Simulation summary

Formula & Space group & Functional & Remark & Result \\
\hline
VPt$_{2}$ deposited on ZnSe (001) & - & r²SCAN with HSE06 band edges & this method failed its lab check & electron barrier 1.30 eV; hole barrier 0.99 eV \\
BiCdBaF & P4/nmm & PBEsol & doubtful: the cell is unstable against strain in DFT & elastic constant C11 88.97 GPa; elastic constant C12 20.35 GPa; elastic constant C13 29.83 GPa; elastic constant C33 43.23 GPa; elastic constant C44 -54.06 GPa \\